DFT results

| Compound | Symmetry | Theory | Plasma frequency [eV] | Rms Fermi velocity [×10⁵ m/s] | Resistivity times mean free path [×10⁻¹⁶ Ω m²] |
|---|---|---|---|---|---|
| RhZn7 | Fm-3m | DFT-r2SCAN | 6.39 | 8.21 | 10.6 |